Computed values

* ZrTa5C6 (space group C2/m): DFT (r2SCAN) C44 251 GPa, C55 254 GPa, C66 217 GPa, C15 -46.6 GPa, C25 45.0 GPa, C35 2.1 GPa